Simulation summary

hexagonal NaCuSe (space group P6_3/mmc, #194) | hybrid DFT (HSE06) | cell volume (Z = 2) 121.5 Å³